First-principles data

compound; space group; case; functional; result
Ag₂MgSiSe₃S; Cm, #8; Al_Si, in the growth that favours it most; r²SCAN with HSE06 band edges; "formation energy with Fermi level at valence band top (charge 0) 0.78 eV; formation energy with Fermi level at valence band top (charge -1) 0.94 eV"
NaEuHfNbO₆; F4̄3m, #216; -; HSE06; calculated least direct gap 1.57 eV